At the HSE06 with spin–orbit coupling level, La3Ge3Cl2 (space group C2/m) shows a undoped Seebeck coefficient with scattering by density of states (300 K) of -9 μV/K, a undoped Seebeck coefficient with scattering by density of states (600 K) of -19 μV/K and a undoped Seebeck coefficient with scattering by density of states (900 K) of -27 μV/K.

At the DFT-r2SCAN level, the Mg-Ni-Zn compound Mg₅NiZn₄ (space group #123) shows a field gradient Vzz (Ni) of 0.65 ×10²¹ V/m², a field gradient's asymmetry (Ni) of 0.00, a quadrupole coupling size (Ni) of 2.54 MHz and a highest NQR line (Ni) of 1.27 MHz.

According to evGW0@r²SCAN, AgH₄C₂N₃Se₂ (space group #14) has a calculated band gap of 3.76 eV.

At the DFT-r2SCAN level, Na[B(OH)3][B3O3F2(OH)2] (space group P-1) shows a distance to the next valence band of 0.00 eV.